Computed values

Crystal  Space group  System  Theory  Remark  Result
AgSnO(PO₄)  C2/c  Sb replacing Sn (SbSn)  HSE06  -  charge-state transition level (+/−) referenced to the VBM 2.44 eV; charge-state transition level (+/−) under the CBM 0.76 eV
yttrium copper antimonide Y<sub>3</sub>Cu<sub>3</sub>Sb<sub>4</sub>  I-43d  vacancy on the copper sublattice (V<sub>Cu</sub>)  r²SCAN with HSE06 band edges  -  charge-state transition level (0/−) referenced to the VBM 0.01 eV; charge-state transition level (0/−) under the CBM 0.61 eV
wolframite-type MgWO<sub>4</sub>  P2/c  vacancy on the oxygen sublattice (V<sub>O</sub>), Wyckoff site 4g, x = 0.28, y = 0.39, z = 0.06  DD-RSH-CAM  further charges may be stable  charge-state transition level (2+/+) referenced to the VBM 3.96 eV; charge-state transition level (2+/+) under the CBM 2.20 eV; charge-state transition level (+/0) referenced to the VBM 4.57 eV; charge-state transition level (+/0) under the CBM 1.59 eV
monoclinic ZrO<sub>2</sub>  P2<sub>1</sub>/c  tantalum–yttrium defect pair (Ta<sub>Zr</sub>–Y<sub>Zr</sub>)  HSE06  -  charge-state transition level (+/0) referenced to the VBM 0.34 eV; charge-state transition level (+/0) under the CBM 4.87 eV; charge-state transition level (0/−) referenced to the VBM 4.74 eV; charge-state transition level (0/−) under the CBM 0.46 eV
AgCuZnSnTe<sub>4</sub>  I-4  antimony-for-tin substitution (Sb<sub>Sn</sub>)  r²SCAN+rVV10 with HSE06 band edges  -  charge-state transition level (+/0) referenced to the VBM 0.14 eV; charge-state transition level (+/0) under the CBM 0.30 eV
Cd<sub>4</sub>TeSe<sub>2</sub>S  I-42m  vacancy on the cadmium sublattice (V<sub>Cd</sub>)  DD-RSH-CAM  further charges may be stable  charge-state transition level (3+/2+) referenced to the VBM 0.05 eV; charge-state transition level (3+/2+) under the CBM 1.96 eV; charge-state transition level (2+/0) referenced to the VBM 0.76 eV; charge-state transition level (2+/0) under the CBM 1.25 eV; charge-state transition level (0/2−) referenced to the VBM 1.13 eV; charge-state transition level (0/2−) under the CBM 0.87 eV
HfZrO4  Pc  Ga on Hf's site next to interstitial H, an ordered alloy  HSE06  -  charge-state transition level (+/0) referenced to the VBM 0.55 eV; charge-state transition level (+/0) under the CBM 5.03 eV; charge-state transition level (0/2−) referenced to the VBM 4.30 eV; charge-state transition level (0/2−) under the CBM 1.28 eV
YCuTeS  P2<sub>1</sub>/c  vacancy on the tellurium sublattice (V<sub>Te</sub>)  DD-RSH-CAM  further charges may be stable  charge-state transition level (2+/0) referenced to the VBM 0.68 eV; charge-state transition level (2+/0) under the CBM 0.49 eV
c-BN  -  sulfur–vacancy defect pair (S<sub>N</sub>–V<sub>N</sub>)  r2SCAN  S_N–v_N can rearrange into a lower defect; at or just beyond a band edge in HSE06  charge-state transition level (3+/2+) referenced to the VBM -0.73 eV
Ba<sub>2</sub>ZnBi<sub>2</sub> intermetallic  Ibam  zinc antisite on the bismuth site (Zn<sub>Bi</sub>)  DD-RSH-CAM  -  charge-state transition level (+/0) referenced to the VBM 0.38 eV; charge-state transition level (+/0) under the CBM 0.20 eV; charge-state transition level (0/−) referenced to the VBM 0.49 eV; charge-state transition level (0/−) under the CBM 0.08 eV
alpha-GaN  -  iron–magnesium defect pair (Fe<sub>Ga</sub>–Mg<sub>Ga</sub>)  HSE06  -  charge-state transition level (0/−) referenced to the VBM 0.56 eV; charge-state transition level (0/−) under the CBM 2.64 eV
zinc-blende AlAs  -  interstitial hydrogen (H<sub>i</sub>)  HSE06  -  charge-state transition level (+/−) referenced to the VBM 1.04 eV; charge-state transition level (+/−) under the CBM 1.05 eV
beta-Si3N4  P63/m  P on Si's site  r2SCAN  some electrons of P_Si(-3) may be the host's own  charge-state transition level (−/3−) referenced to the VBM 4.32 eV
zinc indium gallium oxide ZnInGaO<sub>4</sub>  Cmcm  vacancy on the zinc sublattice (V<sub>Zn</sub>)  DD-RSH-CAM  -  charge-state transition level (−/2−) referenced to the VBM 2.85 eV; charge-state transition level (−/2−) under the CBM 1.22 eV
silver gallium aluminum sulfide Ag<sub>2</sub>GaAlS<sub>4</sub>  I-4  vacancy on the silver sublattice (V<sub>Ag</sub>), 2c lattice site at (0, 0.5, 0.25) in reduced coordinates  DD-RSH-CAM  further charges may be stable  charge-state transition level (+/−) referenced to the VBM 0.44 eV; charge-state transition level (+/−) under the CBM 2.89 eV
DyBi<sub>2</sub>O<sub>4</sub>I  P4/mmm  vacancy on the oxygen sublattice (V<sub>O</sub>)  DD-RSH-CAM  further charges may be stable; 4f levels left out  charge-state transition level (2+/0) referenced to the VBM 2.11 eV; charge-state transition level (2+/0) under the CBM 0.49 eV
Ba<sub>4</sub>B<sub>2</sub>ON<sub>4</sub>  Cmce  carbon-for-nitrogen substitution (C<sub>N</sub>)  r²SCAN with HSE06 band edges  -  charge-state transition level (0/−) referenced to the VBM 1.70 eV; charge-state transition level (0/−) under the CBM 2.30 eV
ferroelectric orthorhombic HfO<sub>2</sub>  -  strontium–hydrogen defect pair (Sr<sub>Hf</sub>–H<sub>i</sub>)  r2SCAN  -  charge-state transition level (−/3−) referenced to the VBM 3.29 eV
SrLaAgSe<sub>2</sub>S  Cmcm  vacancy on the selenium sublattice (V<sub>Se</sub>)  r²SCAN+rVV10 with HSE06 band edges  further charges may be stable  charge-state transition level (2+/+) referenced to the VBM 0.98 eV; charge-state transition level (2+/+) under the CBM 1.33 eV; charge-state transition level (+/0) referenced to the VBM 1.34 eV; charge-state transition level (+/0) under the CBM 0.97 eV
AgCuInGaTe<sub>4</sub>  I-4  magnesium-for-gallium substitution (Mg<sub>Ga</sub>)  HSE06  -  charge-state transition level (0/−) referenced to the VBM 0.03 eV; charge-state transition level (0/−) under the CBM 1.08 eV
chalcopyrite MgSiP<sub>2</sub>  -  interstitial hydrogen (H<sub>i</sub>)  DD-RSH-CAM  -  charge-state transition level (+/−) referenced to the VBM 1.73 eV; charge-state transition level (+/−) under the CBM 0.45 eV
β-Bi<sub>2</sub>O<sub>3</sub>  -  nitrogen-for-oxygen substitution (N<sub>O</sub>), Wyck. 4d, x/a = 0, y/b = 0.5, z/c = 0.4  r²SCAN with HSE06 band edges  -  charge-state transition level (3+/2+) referenced to the VBM 0.78 eV; charge-state transition level (3+/2+) under the CBM 1.90 eV
Cu3PS4  Pmn21  Zn on Cu's site, site 2a at 0 0.15 0  DD-RSH-CAM  further charges may be stable  charge-state transition level (+/−) referenced to the VBM 2.30 eV; charge-state transition level (+/−) under the CBM 0.29 eV
cubic perovskite BaZrO<sub>3</sub>  -  vacancy on the zirconium sublattice (V<sub>Zr</sub>)  r²SCAN with HSE06 band edges  -  charge-state transition level (0/4−) referenced to the VBM 1.40 eV; charge-state transition level (0/4−) under the CBM 3.29 eV